Computed values

According to r²SCAN, AuCu2Ca2 [C2/m] has a rigidity modulus of 23.0 GPa, a Young modulus of 60.6 GPa, a Poisson's coefficient ν of 0.32, a volumetric mass density of 6.20 g/cc, a bulk modulus of 54.2 GPa and an elastic anisotropy (universal index) of 0.23.

According to r2SCAN+rVV10 with HSE06 band edges, cubic GaAs (110) on orthorhombic LaFeO3 (100) has a ΔEv (GaAs relative to LaFeO3) of 2.65 eV and a ΔEc (GaAs relative to LaFeO3) of 0.30 eV.

According to r2SCAN+rVV10, AuCs3HF [P21/m] has a hull distance of 57 meV/atom, a crystal binding energy relative to isolated atoms of 2.68 eV/atom, a volumetric mass density of 4.95 g/cc and a DFT+SOC formation energy of -1.102 eV/atom.

According to PBEsol+DMFT at 600 K with a fixed double counting, Be3Pd2Co [P-3m1] (double counting: fixed, bands: pbesol, kelvin: 600) has a magnetic-ion share of the DMFT DOS at the gap edge where that share is smaller (0 if gapless or if a wide band sets the gap) of 0.00 %.